- BaMn₂V₂O₈ [No. 142], at 300 K: r2SCAN+U cubic forces at classical thermal displacements percent of harmonic 15, four phonon percent of heat carrying phonons scattering 7, tunnelling percent of conductivity 29
- CdTcO4 [C2/c]: r2SCAN meta-GGA Curie Weiss temperature -160 K
- C₃H₉SBr [No. 11]: r2SCAN+rVV10 elastic constant (C46) 0.3 GPa
- Cs4UCl7 [C2/m]: r2SCAN+U hole mass (along b) 9.4 m_e
- Ba2MnZrTe5 [Cmc21]: r2SCAN+rVV10 quadrupole coupling size (Zr) 28.9 MHz, highest NQR line (Zr) 8.64 MHz
- Rb₃CeNb₂O₈ [No. 164]: r2SCAN+U mean Bader basin volume (Rb) 26.4 Å³, mean Bader basin volume (Ce) 18.2 Å³, mean Bader basin volume (Nb) 11.8 Å³, mean Bader basin volume (O) 19.3 Å³
- P4/mmm MnIr(101) on Pnma BeAl2O4(100): r2SCAN+rVV10 with HSE06 band edges (remark: this method failed a lab check: a barrier's change between two metals on one substrate) electron barrier 5.20 eV, hole barrier 3.20 eV
- SOCl₂ [No. 11]: PBEsol+D3 (remark: doubtful: it relaxed to a cell whose proportions differ from the given one's by over 8%) hole mass (harmonic mean over directions) 3.640 m_e